Computed values

Calculations on Al₃InPAs₃ (Pm) with PET-OMat-S (machine-learned potential) yield a cell volume V of 193.2 Å³ and a number of atoms in the cell of 8.
Calculations on Al₅In (P4/mmm) with GAM yield a cell volume (Z = 1) of 101.6 Å³.